DFT results

According to r2SCAN, orthorhombic Ba3Sn2Ge2 (Immm, no. 71) has a calculated band gap in the presence of spin-orbit coupling of 0.00 eV.
According to r2SCAN, La9In2Sn (P4/mmm) has a calculated band gap in the presence of spin-orbit coupling of 0.00 eV.
According to r2SCAN, Sr3Au4In7 (C2/m) has a calculated band gap in the presence of spin-orbit coupling of 0.00 eV.
According to r2SCAN+rVV10, monoclinic BaCuPuTe4 (P21/m, no. 11) has a calculated band gap in the presence of spin-orbit coupling of 0.00 eV.
At the HSE06 level, a random alloy of Ca2Ga0.714Al1.286O5 (Ima2) shows a calculated band gap in the presence of spin-orbit coupling of 4.83 eV and a calculated bowing constant of the band gap of 0.07 eV.
According to HSE06, a random substitutional alloy of Y0.625Bi0.375VO4 (I41/amd, no. 141) has a calculated band gap in the presence of spin-orbit coupling of 4.14 eV.
At the r2SCAN level, hexagonal Ti6PtTe2 (P-62m, no. 189) shows a calculated band gap in the presence of spin-orbit coupling of 0.00 eV.
At the r2SCAN level, tetragonal YPd5Au2 (I4/mmm, no. 139) shows a calculated band gap in the presence of spin-orbit coupling of 0.00 eV.
At the r2SCAN level, monoclinic BaPt3Ge2 (C2/m, no. 12) shows a calculated band gap in the presence of spin-orbit coupling of 0.00 eV.
According to HSE06, monoclinic RaPtH3 (C2/c, no. 15) has a calculated band gap in the presence of spin-orbit coupling of 0.00 eV.
According to r2SCAN+rVV10, orthorhombic Rb4AuO (Cmcm, no. 63) has a calculated band gap in the presence of spin-orbit coupling of 0.00 eV.
According to r2SCAN, Tl2Cu2CrSe4 (C2/m) has a calculated band gap in the presence of spin-orbit coupling of 0.00 eV.
According to r2SCAN, Y5Ir19P12 (P-62m) has a calculated band gap in the presence of spin-orbit coupling of 0.00 eV.
According to r2SCAN+rVV10, monoclinic Sr2CeI6 (C2/m, no. 12) has a calculated band gap in the presence of spin-orbit coupling of 0.00 eV.
According to r2SCAN+rVV10, HgAlSe (P-6m2) has a calculated band gap in the presence of spin-orbit coupling of 0.06 eV.
At the HSE06 level, cubic BaSrMgSn (F-43m, no. 216) shows a calculated band gap in the presence of spin-orbit coupling of 0.00 eV.
According to HSE06, orthorhombic ZrTa2N4 (Cmcm, no. 63) has a calculated band gap in the presence of spin-orbit coupling of 0.00 eV.
At the r2SCAN+rVV10 level, monoclinic Cs3Bi2 (C2/c, no. 15) shows a calculated band gap in the presence of spin-orbit coupling of 0.00 eV.
At the r2SCAN level, orthorhombic BaPtZn4 (Pmma, no. 51) shows a calculated band gap in the presence of spin-orbit coupling of 0.00 eV.
According to r2SCAN+rVV10, monoclinic PtTeSe (P21/m, no. 11) has a calculated band gap in the presence of spin-orbit coupling of 0.00 eV.
At the r2SCAN level, tetragonal Hf2ZrNbN (P4/mmm, no. 123) shows a calculated band gap in the presence of spin-orbit coupling of 0.00 eV.
According to r2SCAN, Hf2AuC (P63/mmc) has a calculated band gap in the presence of spin-orbit coupling of 0.00 eV.
According to HSE06, tetragonal La2Ni3PtSb4 (P-4m2, no. 115) has a calculated band gap in the presence of spin-orbit coupling of 0.00 eV.
At the HSE06 level, RbKPb2Bi2 (Imm2) shows a calculated band gap in the presence of spin-orbit coupling of 0.00 eV.
According to r2SCAN+rVV10, monoclinic Ba8Rh2Ir (C2/m, no. 12) has a calculated band gap in the presence of spin-orbit coupling of 0.00 eV.
At the r2SCAN level, trigonal HfNb2C3 (P-3m1, no. 164) shows a calculated band gap in the presence of spin-orbit coupling of 0.00 eV.
According to HSE06, MnTe7S8O32 (P1) has a calculated band gap in the presence of spin-orbit coupling of 1.92 eV, a D_calc of 3.90 g/cm3 and a formation energy ΔE_cp relative to the most competing phases of 156 meV per atom.
According to r2SCAN, orthorhombic Ca2Pt4Sn3 (Cmce, no. 64) has a calculated band gap in the presence of spin-orbit coupling of 0.00 eV.
At the r2SCAN level, tetragonal TiAgAu2 (P4/mmm, no. 123) shows a calculated band gap in the presence of spin-orbit coupling of 0.00 eV.
According to r2SCAN, KTl4Np3O12 (Im-3m) has a calculated band gap in the presence of spin-orbit coupling of 0.00 eV.
At the r2SCAN level, PuS (R-3m) shows a calculated band gap in the presence of spin-orbit coupling of 0.00 eV. Experimentally, PuS (Fm-3m) has a band gap of 0.24 eV.
At the HSE06 level, monoclinic TlCu2SeS2 (Cc, no. 9) shows a calculated band gap in the presence of spin-orbit coupling of 0.00 eV.